DFT results

Crystal  Symmetry  Case  Theory  Result
AuScS2  R-3m  -  AMSET without the carriers' screening of phonons (r2SCAN's bands fitted to HSE06's, with spin-orbit coupling)  μ_e (AMSET, 900 K) 8 cm2/V·s; n-type PF_max at 900 K calculated with AMSET 21.9 μW/(cm K²); Seebeck coefficient calculated with AMSET at 900 K and an electron concentration of 10¹⁹ cm⁻³ -531 uV/K; maximum n-type thermoelectric figure of merit at 900 K for an assumed κ_L 1.10; second-best-axis μ_n at 900 K computed with AMSET 9 cm2/V·s; inverse electron lifetime due to polar phonons in the impurity-free crystal at 900 K 277.5 per ps
Zn2Mo3O8  P6_3mc  -  AMSET without the carriers' screening of phonons (r2SCAN's bands fitted to HSE06's, with spin-orbit coupling)  μ_e (AMSET, 900 K) 0.0 cm2/V·s; n-type PF_max at 900 K calculated with AMSET 1.2 μW/(cm K²); Seebeck coefficient calculated with AMSET at 900 K and an electron concentration of 10¹⁹ cm⁻³ -641 uV/K; maximum n-type thermoelectric figure of merit at 900 K for an assumed κ_L 0.11; second-best-axis μ_n at 900 K computed with AMSET 0.0 cm2/V·s; inverse electron lifetime due to polar phonons in the impurity-free crystal at 900 K 675.3 per ps
B-vanadium pentoxide  -  temperature: 900, carriers: electrons, doping: 19  AMSET, without screening, in r2SCAN with spin-orbit coupling  μ_e (AMSET, 900 K) 2 cm2/V·s; Seebeck coefficient calculated with AMSET at 900 K and an electron concentration of 10¹⁹ cm⁻³ -536 uV/K; n-type PF_max at 900 K calculated with AMSET 7.8 μW/(cm K²)
MgSbO3  R3  -  AMSET without the carriers' screening of phonons (r2SCAN's bands fitted to HSE06's, with spin-orbit coupling)  μ_e (AMSET, 900 K) 2 cm2/V·s; n-type PF_max at 900 K calculated with AMSET 2.4 μW/(cm K²); Seebeck coefficient calculated with AMSET at 900 K and an electron concentration of 10¹⁹ cm⁻³ -419 uV/K; maximum n-type thermoelectric figure of merit at 900 K for an assumed κ_L 0.19; second-best-axis μ_n at 900 K computed with AMSET 3 cm2/V·s; inverse electron lifetime due to polar phonons in the impurity-free crystal at 900 K 769.0 per ps